Simulation summary

When a random alloy of Zn0.5Mg0.5V2O4 in I41/a is calculated with r2SCAN+U, the mean nearest neighbour distances (Zn–O) is 1.97 Å and the mean nearest neighbour distances (Mg–O) is 1.97 Å.

When a randomly substituted solid solution of Co₀.₅Ir₀.₅Al in Pm3̄m is calculated with r²SCAN, the mean nearest neighbour distances (Co–Al) is 2.51 Å and the mean nearest neighbour distances (Ir–Al) is 2.56 Å.

When a random alloy of Sc0.75Y0.25VO4 in I41/amd is calculated with r²SCAN, the mean nearest neighbour distances (Sc–O) is 2.26 Å and the mean nearest neighbour distances (Y–O) is 2.35 Å.

When a randomly substituted solid solution of Gd₀.₁₂₅Y₀.₈₇₅VO₄ in I4₁/amd is calculated with r²SCAN, the mean nearest neighbour distances (Gd–O) is 2.39 Å and the mean nearest neighbour distances (Y–O) is 2.37 Å.

When a randomly substituted solid solution of Te₀.₉₃₃S₀.₀₆₇ in P3₁21 is calculated with r2SCAN+rVV10, the mean nearest neighbour distances (Te–Te) is 2.85 Å and the mean nearest neighbour distances (Te–S) is 2.49 Å.

When a randomly substituted solid solution of Y₀.₄₉₂Ho₀.₅₀₈N in Fm3̄m is calculated with r²SCAN, the mean nearest neighbour distances (Y–N) is 2.44 Å and the mean nearest neighbour distances (Ho–N) is 2.43 Å.

We ran r²SCAN on a randomly substituted solid solution of C₀.₉₃₁Si₀.₀₆₉ in Fd3̄m and found that its mean nearest neighbour distances (C–C) is 1.57 Å, its mean nearest neighbour distances (C–Si) is 1.77 Å and its mean nearest neighbour distances (Si–Si) is 2.02 Å.

We ran r2SCAN+U on a random alloy of CaV0.75Ti0.25O3 in Pnma and found that its mean nearest neighbour distances (V–O) is 1.93 Å and its mean nearest neighbour distances (Ti–O) is 1.95 Å.

When a randomly substituted solid solution of MnIr₀.₂₅Ga₀.₇₅ in P4/mmm is calculated with r²SCAN, the mean nearest neighbour distances (Mn–Ir) is 2.70 Å, the mean nearest neighbour distances (Mn–Ga) is 2.70 Å, the mean nearest neighbour distances (Ir–Ir) is 2.82 Å, the mean nearest neighbour distances (Ir–Ga) is 2.73 Å and the mean nearest neighbour distances (Ga–Ga) is 2.83 Å.

When a random alloy of AgGaS0.75Se1.25 in I-42d is calculated with r²SCAN, the mean nearest neighbour distances (Ag–S) is 2.55 Å, the mean nearest neighbour distances (Ag–Se) is 2.66 Å, the mean nearest neighbour distances (Ga–S) is 2.30 Å and the mean nearest neighbour distances (Ga–Se) is 2.41 Å.

We ran r²SCAN on a randomly substituted solid solution of MgTa₀.₂₁₄Bi₁.₇₈₆O₆ in P4₂/mnm and found that its mean nearest neighbour distances (Ta–O) is 2.00 Å and its mean nearest neighbour distances (Bi–O) is 2.10 Å.

When a random alloy of Ag0.75Cu1.25CdSiS4 in Pmn21 is calculated with r²SCAN, the mean nearest neighbour distances (Ag–S) is 2.52 Å and the mean nearest neighbour distances (Cu–S) is 2.32 Å.

We ran r²SCAN on a random alloy of W0.25Cr0.75 in Im-3m and found that its mean nearest neighbour distances (W–W) is 2.63 Å, its mean nearest neighbour distances (W–Cr) is 2.61 Å and its mean nearest neighbour distances (Cr–Cr) is 2.60 Å.

We ran r²SCAN on a randomly substituted solid solution of Ga₁.₇₉₂Al₀.₂₀₈O₃ in R3̄c and found that its mean nearest neighbour distances (Ga–O) is 2.00 Å and its mean nearest neighbour distances (Al–O) is 1.94 Å.

We ran r²SCAN on a randomly substituted solid solution of AgAlS₁.₂₅Se₀.₇₅ in I4̄2d and found that its mean nearest neighbour distances (Ag–S) is 2.57 Å, its mean nearest neighbour distances (Ag–Se) is 2.67 Å, its mean nearest neighbour distances (Al–S) is 2.27 Å and its mean nearest neighbour distances (Al–Se) is 2.38 Å.

When a randomly substituted solid solution of Ta₂V₀.₇₅Fe₀.₂₅O₆ in P4₂/mnm is calculated with r2SCAN+U, the mean nearest neighbour distances (V–O) is 2.12 Å and the mean nearest neighbour distances (Fe–O) is 2.14 Å.

When a randomly substituted solid solution of In₀.₄₉₂Al₀.₅₀₈P in F4̄3m is calculated with r2SCAN+rVV10, the mean nearest neighbour distances (In–P) is 2.53 Å and the mean nearest neighbour distances (Al–P) is 2.38 Å.

We ran r²SCAN on a random alloy of Al0.754Ga0.246P in F-43m and found that its mean nearest neighbour distances (Al–P) is 2.37 Å and its mean nearest neighbour distances (Ga–P) is 2.37 Å.